| Crystal | Space group | Case | Theory | Work function [eV] |
|---|---|---|---|---|
| tetragonal Hf4VC5(110) surface | I4/mmm | 9.1 Å film | r²SCAN | 3.8 |